According to PET-OMAD-S (machine-learned potential), titanium(IV) selenide (TiSe2) [Pbcn] (-2.4% biaxial strain in the (001) plane, other dimensions held) has a lowest ω_opt(Γ) (< 0 if imaginary) of 68.30 cm⁻¹.

At the HSE06 hybrid DFT level, a (111) slab of spinel magnesium scandium sulfide (a half layer of Sc termination above Mg, from the bulk band edges) shows a surface ionization energy of 5.90 eV.

At the r2SCAN meta-GGA level, Ga2Pt2Sr [I4/mmm] shows a maximum ρλ over the transport axes of 19.7 ×10⁻¹⁶ Ω m².

At the HSE06 hybrid DFT level, OsSbS [P21/c] shows a computed minimum direct energy gap of 2.06 eV. In experiments on OsSbS (P21/c), the band gap is 1.2 eV (thermal gap, from data above 700 K, resistivity vs temperature).

At the r2SCAN+rVV10 with HSE06 band edges level, a CoF2 (101)/BaNiO3 (10-10) stack shows a valence band discontinuity ΔEv (positive if higher in CoF2) of -0.10 eV and a conduction band discontinuity ΔEc (positive if higher in CoF2) of 1.67 eV.

At the r2SCAN meta-GGA level, glassy HfAlZrOx (Hf:Al:Zr = 64:29:7) (remark: a learned potential made the glass) shows a static relative permittivity of 17.667.

At the r2SCAN meta-GGA level, RbHCl2 [I4/mcm] shows a relative permittivity εr (electronic contribution, averaged over directions) of 2.405, a n_avg (long-wavelength limit, mean over directions) of 1.551 and a ne − no of -0.110.

According to r2SCAN+U, MoVCrO7 [P-1] (at 300 K) has a cubic force at classical thermal amplitudes (% of harmonic) of 14.

According to r2SCAN+rVV10, P3121 GaAsO4(01-12) on Pca21 ZrO2(110) has a W_sep of 1.56 J/m² and a shortest nearest-neighbour distance across the interface of 1.68 Å.

According to PET-OMAD-S+D3(BJ) (machine-learned potential), HfZrH4S4 [C2/m] (remark: doubtful: the cell and its end members may not have kept one structure) has an E_mix (ref. HfH2S2 and ZrH2S2, both C2/m) of 0.370 meV per atom.

According to DFT (PBEsol), CsNa2VSe4 [I-42m] has a heat of formation of -0.91 eV per atom.

According to derived from DFT (r2SCAN), HgMg4S5 [R3m] has a band gap of the r2SCAN starting point for G0W0 of 1.71 eV.

According to r2SCAN meta-GGA, In3Pd5Sr2 [Ibam] has a heat of formation of -0.63 eV per atom.

At the r2SCAN meta-GGA level, the C–Al complex (C_O–Al_Hf) in hafnium zirconate (HfZrO4) [Pc] (an ordered alloy) shows a (3+/0) CTL above the VBM of 2.59 eV and a (0/3−) CTL above the VBM of 2.75 eV.

According to r2SCAN meta-GGA, Rb2CdC2O6 [R-3m] has a modulus of elasticity in shear of 14 GPa and a Young's modulus E of 38 GPa.

At the HSE06 hybrid DFT level, FeAgGe2O6 [C2/c] shows a computed Eg of 3.49 eV.